Computed values

Ti-Pd-Pt compound Ti3Pd3Pt2 (Pmmm, #47) / DFT (r2SCAN) / largest spin moment within a sphere: 0.71 μB
RhAgGeS4 (Imma, #74), negative charge carriers (e⁻) / r2SCAN+SOC (remark: The undoped crystal's own electrons and holes change the coefficient by 10 μV/K or more up to 10¹⁸ per cm³ at 900 K, and the second set's often at heavier doping and lower temperature too. Those values hang on the gap, and on giving electrons and holes the same relaxation time. r2SCAN usually makes a gap too narrow. HSE06 gives these bands a gap of 1.52 eV) / highest power factor over relaxation time (with a coefficient of at least 100 microvolt per K, 300 K): 15 ×10¹⁰ W/(m K² s)
ordered Zr3In0.5Ga0.5 (P4/mmm, #123) / DFT (r2SCAN) / interband ε2 (3 eV): 15 / interband ε2 (5 eV): 5.6
Zn2Ni(BF4)2F6 (R-3) / r2SCAN+rVV10 / density: 3.80 g/cm³ / energy above competing phases: 9 meV/atom / cohesive energy: 4.33 eV/atom
amorphous aluminum germanium oxide (Al0.73Ge0.27O1.635) / r2SCAN+rVV10 (remark: a learned potential made the glass; this method failed its lab check; its conductivities tend to be low) / Allen-Feldman thermal conductivity (100 K): 0.485 W/(m K) / Allen-Feldman thermal conductivity (150 K): 0.738 W/(m K) / Allen-Feldman thermal conductivity (200 K): 0.930 W/(m K) / Allen-Feldman thermal conductivity (250 K): 1.07 W/(m K) / Allen-Feldman thermal conductivity (400 K): 1.31 W/(m K) / Allen-Feldman thermal conductivity (500 K): 1.39 W/(m K)
weberite-type NbGd3O7 (110) (C222_1, #20), terminated by O over O, O and O, from the bulk band edges / hybrid DFT (HSE06) / surface electron affinity: 3.1 eV
titanium niobium aluminum carbide TiNbAlC (P6_3mc, #186) / DFT (r2SCAN) / elastic constant (C11): 340 GPa / elastic constant (C12): 87.6 GPa / elastic constant (C13): 92.1 GPa / elastic constant (C33): 295 GPa / elastic constant (C44): 133 GPa
Ti4Co3 (P63/m), (0001) surface, 10.5 Å film / DFT-PBEsol / density of states within about 0.2 eV of the Fermi level: 0.988 states/eV per atom